{"formula": "Ti6AuAs2", "sg": "P-62m, hexagonal", "xc": "r2SCAN meta-GGA", "remark": "metallic, and in good metals electrons carry most of the heat", "electronic thermal conductivity κe at 300 K estimated using the Wiedemann-Franz law [W m⁻¹ K⁻¹]": 15, "bulk/shear modulus ratio": 1.96, "longitudinal speed of sound [km/s]": 5.88, "vt [km/s]": 3.24, "average speed of sound [km/s]": 3.61, "θD [K]": 422, "theoretical minimum κL [W m⁻¹ K⁻¹]": 1.1}
{"formula": "FeNi2PtN", "sg": "P4/mmm, tetragonal", "xc": "r2SCAN meta-GGA", "mean atomic volume [Å³/atom]": 11}